Zr₃SnSe₂Te₆ [P2/m] was studied in r²SCAN+rVV10, where its volume of the unit cell equals 367.0 Å³ and its number of formula units Z equals 1.

Within r2SCAN, Ba₂GaTe₄ [P2₁/m] is found to have a unit-cell volume (Z = 2) of 523.5 Å³.

KScTi₂O₆ [Amm2] was studied in SevenNet-l3i5 (machine-learned potential), where its volume of the conventional unit cell equals 247.1 Å³, its number of atoms in the cell equals 20 and its volume per atom equals 12.36 Å³.

AlB₃P₄ [Imm2] was studied in GFN1-xTB (tight binding), where its cell volume V (16 atoms) equals 300.6 Å³.

Within PBE, LaPd₂As₂ [P4/mmm] is found to have a cell volume of 100.9 Å³ and a number of atoms in the cell of 5.

Within AM05, wurtzite indium nitride [P6₃mc] is found to have a cell volume V (Z = 2) of 62.08 Å³ and a volume per atom of 15.52 Å³.

Zr₂Zn₃Sn₃ [Pmmm] was studied in SevenNet-l3i5 (machine-learned potential), where its cell volume equals 160.4 Å³ and its number of formula units Z equals 1.

tetragonal SrTiO3 [I4/mcm] was studied in PBEsol+U, where its volume of the conventional unit cell equals 238.5 Å³, its number of atoms in the cell equals 20 and its volume per atom equals 11.93 Å³.

K₃Mn₂Br₂Cl₅ [I4/mmm] was studied in r²SCAN+U+rVV10, where its unit cell volume (24 atoms) equals 653.5 Å³ and its volume per atom equals 27.23 Å³.

Within PBE+D3(BJ), Sn4Se3S5 [Cm] is found to have a unit cell volume of 566.5 Å³ and a number of formula units Z of 2.

Within HSE06, HgSiO₃ [R3̄] is found to have a unit cell volume (hexagonal axes) of 327.0 Å³ and a number of atoms in the cell of 30.

Tl2LaBr5 [Pbam] was studied in PBE, where its cell volume (Z = 2) equals 598.2 Å³.

Within r2SCAN, TiCuGe [P6̄2m] is found to have a cell volume of 130.4 Å³ and a number of formula units Z of 3.

Fe₄MnRuPt₄Ni₂ [P4mm] was studied in PBEsol, where its unit cell volume (12 atoms) equals 154.5 Å³.

Within MACE-MPA-0 (machine-learned potential), CdZn₃O₄ [P3m1] is found to have a conventional cell volume (8 atoms) of 107.7 Å³.

Within GFN1-xTB (tight binding), NbMoS₂Se₂ [P3m1] is found to have a cell volume V of 107.5 Å³ and a number of atoms in the cell of 6.

Within LDA, PbSnF₂Br₂ [P4mm] is found to have a conventional cell volume of 122.0 Å³ and a number of atoms in the cell of 6.

HfNCl (hafnium nitride chloride) [R3̄m] was studied in PBEsol, where its volume of the unit cell (hexagonal axes) equals 321.3 Å³, its number of atoms in the cell equals 18 and its volume per atom equals 17.85 Å³.

Within HSE06, MgCd₃Te₄ [Amm2] is found to have a cell volume V of 561.3 Å³ and a number of formula units Z of 2.

Within PET-OMat-S (machine-learned potential), Pd₂CoNiSn₈ [I4/mmm] is found to have a cell volume (Z = 2) of 528.1 Å³.

Ga₂At₃ [I4₁/amd] was studied in HSE06, where its volume of the conventional unit cell equals 753.8 Å³ and its number of atoms in the cell equals 20.

BaSrTi₂O₆ (BST50) [P4/mmm] was studied in LAK, where its cell volume V (10 atoms) equals 127.0 Å³.

Within PET-OMat-S (machine-learned potential), Zr₆NbRh₅ [Immm] is found to have a unit cell volume (Z = 2) of 435.7 Å³.

Within PBE, Cu2CoAl [P-3m1] is found to have a unit cell volume of 50.15 Å³ and a number of atoms in the cell of 4.

Ta2MoAlN2 [P4/nmm] was studied in HSE06, where its volume of the unit cell equals 145.2 Å³, its number of formula units Z equals 2 and its volume per atom equals 12.10 Å³.

Within r²SCAN+rVV10, CdAt₂ [R3̄m] is found to have a unit cell volume (hexagonal axes, Z = 6) of 696.2 Å³ and a volume per atom of 38.68 Å³.

Ti₂PtRuSi₂ [Pmn2₁] was studied in MACE-MPA-0 (machine-learned potential), where its unit-cell volume equals 178.1 Å³ and its number of formula units Z equals 2.

Within r2SCAN, Ti₂NbSn [P4₂/mmc] is found to have a unit-cell volume (8 atoms) of 146.4 Å³.

Within PBE, AcPt [Pnma] is found to have a conventional cell volume (Z = 4) of 224.6 Å³.

Mg₂AgAu₄ [I4/mmm] was studied in HSE06, where its unit cell volume (Z = 2) equals 265.5 Å³.

HfAu₂ [I4/mmm] was studied in MACE-MPA-0 (machine-learned potential), where its unit cell volume (Z = 2) equals 112.1 Å³ and its volume per atom equals 18.68 Å³.

Within optPBE-vdW, ZrSSe [C2/m] is found to have a volume of the unit cell of 310.6 Å³, a number of atoms in the cell of 12 and a volume per atom of 25.88 Å³.